{"compound": "TcP₃", "space_group": "Pnma, #62", "method": "r2SCAN", "maximum polar-mode LO frequency ω_LO [cm⁻¹]": 511}
{"compound": "IO2F", "space_group": "P212121", "method": "r2SCAN and r2SCAN+rVV10", "maximum polar-mode LO frequency ω_LO [cm⁻¹]": 856}
{"compound": "MgCd2O3", "space_group": "Cmc21", "method": "r2SCAN", "maximum polar-mode LO frequency ω_LO [cm⁻¹]": 601}
{"compound": "FeCuLa₂O₆", "space_group": "C2/m, #12", "method": "r2SCAN+U and HSE06", "maximum polar-mode LO frequency ω_LO [cm⁻¹]": 642}
{"compound": "MgAg₂P₂S₆", "space_group": "C2/c, #15", "method": "r2SCAN and r2SCAN+rVV10", "maximum polar-mode LO frequency ω_LO [cm⁻¹]": 585}
{"compound": "ScBiO₃", "space_group": "R3c, #161", "method": "r2SCAN", "maximum polar-mode LO frequency ω_LO [cm⁻¹]": 631}
{"compound": "WFeLaNaO₆", "space_group": "P2₁, #4", "method": "r2SCAN+U and HSE06", "maximum polar-mode LO frequency ω_LO [cm⁻¹]": 892}
{"compound": "CuLaTeSe", "space_group": "P2₁/c, #14", "method": "r2SCAN and r2SCAN+rVV10", "maximum polar-mode LO frequency ω_LO [cm⁻¹]": 209}
{"compound": "beta-OsP₄", "method": "r2SCAN", "maximum polar-mode LO frequency ω_LO [cm⁻¹]": 527}
{"compound": "Al3Sn(BO3)4", "space_group": "R32", "method": "r2SCAN and HSE06", "maximum polar-mode LO frequency ω_LO [cm⁻¹]": 1422}
{"compound": "beta-ZnP₂O₆", "method": "r2SCAN", "maximum polar-mode LO frequency ω_LO [cm⁻¹]": 1343}
{"compound": "C₆H₈MnN₈O₄", "space_group": "Pnnm, #58", "method": "r2SCAN+rVV10 and HSE06", "remark": "has imaginary modes", "maximum polar-mode LO frequency ω_LO [cm⁻¹]": 3459}